InGaAl2Sb4 (Pm) was studied in PBE, where its cell volume equals 253.0 Å³, its number of atoms in the cell equals 8 and its volume per atom equals 31.62 Å³. Within MACE-MPA-0 (machine-learned potential), L21 HfNi$_{2}$Al is found to have a unit-cell volume (16 atoms) of 225.3 Å³ and a volume per atom of 14.08 Å³. Within r²SCAN+rVV10, CdInPS (No. 160) is found to have a volume of the conventional unit cell (hexagonal axes) of 303.5 Å³, a number of atoms in the cell of 12 and a volume per atom of 25.29 Å³. Lu$_{4}$SnGeTe$_{2}$ (No. 82) was studied in OFR2, where its unit cell volume equals 583.5 Å³ and its number of atoms in the cell equals 16. Within PET-MAD-S 1.6+D3(BJ) (machine-learned potential), Cd3Hg3SeTe5 (Cm) is found to have a cell volume V (24 atoms) of 809.0 Å³. Within MS1, NaLaTi$_{2}$O$_{6}$ (No. 146) (remark: doubtful) is found to have a unit cell volume (hexagonal axes, 30 atoms) of 349.0 Å³. PdGe (R-3m) was studied in PET-OMAD-S (machine-learned potential), where its volume of the conventional unit cell (hexagonal axes, 12 atoms) equals 204.3 Å³ and its volume per atom equals 17.02 Å³. Within r2SCAN, Ca$_{3}$Al$_{4}$Sn$_{2}$ (No. 189) is found to have a unit cell volume of 213.9 Å³, a number of formula units Z of 1 and a volume per atom of 23.77 Å³. Mg$_{3}$Rh$_{2}$F$_{12}$ (No. 113) was studied in r2SCAN, where its cell volume V equals 394.4 Å³ and its number of formula units Z equals 2. Within CHGNet 0.3.0+D3(BJ) (machine-learned potential), Pb2SnTiO6 (P4/mmm) is found to have a unit cell volume of 131.0 Å³, a number of formula units Z of 1 and a volume per atom of 13.10 Å³. KNiSb (Cmcm) was studied in r2SCAN, where its unit cell volume (12 atoms) equals 315.8 Å³ and its volume per atom equals 26.32 Å³. Nb (Im-3m) was studied in r2SCAN, where its volume of the conventional unit cell equals 35.99 Å³ and its number of atoms in the cell equals 2. Within r2SCAN, CePt$_{2}$Be$_{2}$N (No. 139) is found to have a volume of the unit cell (12 atoms) of 169.0 Å³. Within r2SCAN, ordered Sr$_{0.5}$Ca$_{0.5}$Cu$_{2}$ (No. 71) is found to have a cell volume of 248.2 Å³ and a number of atoms in the cell of 12. Within MS-B86bl, V2CrTi (P4/mmm) is found to have a unit cell volume (Z = 1) of 54.19 Å³. CaFe$_{4}$S$_{2}$ (No. 136) was studied in r2SCAN, where its cell volume V (14 atoms) equals 197.4 Å³. Within r2SCAN, Pt31WS32 (Imm2) is found to have a unit cell volume of 2400 Å³, a number of atoms in the cell of 128 and a volume per atom of 18.75 Å³. Within r²SCAN+D3(BJ), BaAuIn$_{2}$Ge (No. 107) is found to have a cell volume (10 atoms) of 254.7 Å³. RbKSeO$_{3}$ (No. 164) was studied in r2SCAN, where its unit-cell volume equals 237.7 Å³ and its number of atoms in the cell equals 12. Within r2SCAN, ScTaO$_{4}$ (No. 2) is found to have a unit cell volume of 130.9 Å³ and a number of atoms in the cell of 12. Within vdW-DF3-opt2, BeAg₂GeS₄ (I4̄2m) is found to have a conventional cell volume (Z = 2) of 312.5 Å³. Within PET-OMAD-S (machine-learned potential), RbSnBr2I (P4/mmm) is found to have a volume of the unit cell of 201.7 Å³ and a number of formula units Z of 1. Cs₂LiSbCl₆ (P4/mmm) was studied in PBEsol, where its cell volume (Z = 1) equals 285.1 Å³ and its volume per atom equals 28.51 Å³. Within MACE-MPA-0 (machine-learned potential), Rb$_{2}$CdNiF$_{6}$ (No. 225) (remark: not the ground state) is found to have a conventional cell volume (Z = 4) of 649.9 Å³. Within PBEsol, RbOs2O6 (Fd-3m) is found to have a unit-cell volume (Z = 8) of 1045 Å³. Within r2SCAN, Hf2ZnSb3 (P-4m2) is found to have a unit cell volume of 132.6 Å³ and a number of formula units Z of 1. Within PBEsol+D3(BJ), BaAlZn$_{2}$Ga$_{2}$ (No. 164) is found to have a volume of the unit cell (6 atoms) of 119.8 Å³. Within HSE06, Ta4WRu (P4/mmm) is found to have a volume of the conventional unit cell of 100.7 Å³ and a number of atoms in the cell of 6. YPtGe (No. 186) was studied in r2SCAN (remark: doubtful), where its unit-cell volume (Z = 2) equals 119.6 Å³ and its volume per atom equals 19.94 Å³. PtAg$_{2}$ (No. 71) was studied in r²SCAN+rVV10, where its unit-cell volume (Z = 2) equals 97.14 Å³ and its volume per atom equals 16.19 Å³. In2Ga3As5 (I-4m2) was studied in r2SCAN, where its cell volume V (20 atoms) equals 499.2 Å³. Within SCAN, SrSiH$_{6}$ (No. 166) is found to have a unit cell volume (hexagonal axes) of 230.1 Å³ and a number of formula units Z of 3.